Calculated properties

pyroxene-type BiGaO3, negative charge carriers (e⁻) by HSE06 + SOC → Seebeck coefficient at 900 K (doping 1e+18 per cm³) -515 μV/K, Seebeck coefficient at 900 K (doping 1e+19 per cm³) -319 μV/K, Seebeck coefficient at 900 K (doping 1e+20 per cm³) -142 μV/K
tetragonal BaPd2P2 (P4/mmm, #123) by r2SCAN + SOC (remark: The undoped crystal's own electrons and holes change the coefficient by 10 μV/K or more up to 10²¹ per cm³ at 300 K, up to 10²¹ at 600 K and up to 10²¹ at 900 K, and the second set's often at heavier doping and lower temperature too. Those values, of which some even have their sign reversed, hang on the overlap, and on giving electrons and holes the same relaxation time. r2SCAN can close a real gap) → undoped conductivity over relaxation time (300 K) 410 ×10¹⁸ per Ω m s, undoped conductivity over relaxation time (600 K) 410 ×10¹⁸ per Ω m s, undoped conductivity over relaxation time (900 K) 400 ×10¹⁸ per Ω m s
orthorhombic Zr3NbRu4 (Pmmm, #47) by r2SCAN meta-GGA → theoretical band gap 0.0 eV
La4InGe3 (Pmm2) by r2SCAN meta-GGA → bulk modulus 62 GPa
orthorhombic Zn4SnO5 (Pbca, #61) by r2SCAN+rVV10 → magnetic moment 0.0 μB per atom
inverse spinel MgIn2O4 (Imma, #74), (103) slab by r2SCAN+rVV10 → surface energy 1.6 J/m²
hexagonal antiperovskite Ba3SbN, Ba_Sb–Sb_Ba double antisite, charge: 0 by r2SCAN+rVV10 → energy to exchange two nearby atoms 6.30 eV
CaFe4Al8 (I4/mmm) by r2SCAN + SOC → orbital moments (spins along c, Ca) -0.002 μB, orbital moments (spins along a, Ca) -0.001 μB